Simulation summary

compound & symmetry & case & functional & remark & result \\
\hline
BiAuCaSr & #216 & - & DFT-HSE06 & - & calculated band gap 0.4 eV \\
SnAg$_3$Te$_4$ & #121 & - & r2SCAN+rVV10 & - & states at the Fermi level 0.52 per eV per atom \\
FeZr$_3$ & #123 & $\mathrm{Zn_{Fe}}$, 1 in 8 & DFT-r2SCAN & doubtful & substitution energy -0.6 eV \\
Ca2AlMoO6 & P21/c & - & r2SCAN+U & - & site moments (Mo) 0.53 μB \\
Ni$_9$NbSi$_2$ & #123 & $\mathrm{Pd_{Ni}}$ (site 1 of 4), 1 in 36 & DFT-PBEsol & - & density of states within about 0.4 eV of the Fermi level 0.533 states/eV per atom \\
Sr3Au2 & R-3 & (11-26) surface, ending in Sr2Au over Sr & DFT-r2SCAN & - & surface energy 0.5 J/m² \\
Ca$_2$Ge$_3$O$_8$ & #12 & $\mathrm{Ca_{Ge}}$, site 4h at 0 0.26 0.5 & r2SCAN with HSE06 band edges & further charges may be stable & transition level above valence band (-1/-2) 2.00 eV; transition level below conduction band (-1/-2) 3.06 eV \\
AcCo2PaO6 & R-3 & - & r2SCAN+U & - & effective density of valence states at 300 K 1.3e+20 per cm³; distance to the next valence band of its spin 0.00 eV; distance to the valence top of the other spin 0.17 eV \\